Within r2SCAN+U, CsCePdCl6 in C2 is found to have a m_e* along b of 5.4 m_e and a m_e* along [101] of 5.7 m_e.
Within DFT (r2SCAN), K3CuMg2F9 (potassium copper magnesium fluoride) in No. 12 is found to have a m_e* along b of 16 m_e.